Calculated properties

formula; space group; theory; result
ordered Cd0.75Hg0.25SbS2Cl; #6; PET-OMat-S+D3(BJ) (machine-learned potential); "cell volume 462.7 Å³; number of atoms in the cell 20"
BiSc3Te6; #11; r²SCAN+rVV10; unit cell volume (20 atoms) 634.8 Å³
AgPO4; #15; r²SCAN+rVV10; "cell volume V (Z = 4) 316.6 Å³; volume per atom 13.19 Å³"
In6As2SbP3; #8; GGA-PBE; "cell volume V 588.1 Å³; number of atoms in the cell 24"
SrBe4ZrO7; #186; r²SCAN; "cell volume V (26 atoms) 244.4 Å³; volume per atom 9.400 Å³"
Nb4Ir; #87; PET-OMat-S (machine-learned potential); "conventional cell volume 174.6 Å³; number of formula units Z 2; volume per atom 17.46 Å³"
Au4AgIn; #10; PET-MAD-S 1.6 (machine-learned potential); "unit cell volume 109.7 Å³; number of formula units Z 1; volume per atom 18.28 Å³"
BiSb3Se6; R3m; PET-OMAD-S+D3(BJ) (machine-learned potential); "conventional cell volume (hexagonal axes) 757.6 Å³; number of formula units Z 3; volume per atom 25.25 Å³"
RbSe; #189; SevenNet-0+D3(BJ) (machine-learned potential); "volume of the conventional unit cell 456.9 Å³; number of atoms in the cell 12; volume per atom 38.07 Å³"
Si2GeC3; #8; PET-OMat-S (machine-learned potential); "unit cell volume (48 atoms) 529.3 Å³; volume per atom 11.03 Å³"
Sn2CO6; #5; DFT-LDA; "conventional cell volume (Z = 2) 211.8 Å³; volume per atom 11.76 Å³"
GeSi3; #10; optB88-vdW; "unit cell volume 169.6 Å³; number of formula units Z 2"
NaTaO3; #227; MACE-MPA-0 (machine-learned potential); cell volume V (Z = 16) 1158 Å³
In6GaP4As3; #160; r²SCAN; cell volume (hexagonal axes, Z = 3) 1096 Å³
CsCeS2; #166; r²SCAN; unit cell volume (hexagonal axes, 12 atoms) 382.1 Å³
Gd3SbO7; #63; r²SCAN; volume of the conventional unit cell (Z = 4) 603.2 Å³
Cs2AlH5; #123; vdW-DF3-opt1; "unit cell volume (Z = 1) 151.0 Å³; volume per atom 18.87 Å³"
NiAs-type ScTe; #194; r²SCAN+rVV10; "unit-cell volume 101.2 Å³; number of formula units Z 2; volume per atom 25.31 Å³"
HfAgGe2; #129; DFT-LDA; "cell volume V (Z = 2) 134.6 Å³; volume per atom 16.83 Å³"
Cs4MgZnO4; #23; r²SCAN; "conventional cell volume 457.2 Å³; number of formula units Z 2"
Fe3Pd3Co2; Pmmm; GGA-PBEsol; unit-cell volume (8 atoms) 99.88 Å³
hcp Sc; #194; DFT-LDA; "volume of the unit cell (2 atoms) 45.10 Å³; volume per atom 22.55 Å³"
Fe2OF4; #51; r²SCAN+U; "unit cell volume 168.0 Å³; number of atoms in the cell 14"
LaSr4; #166; r²SCAN+SOC; "unit cell volume (hexagonal axes) 755.7 Å³; number of formula units Z 3"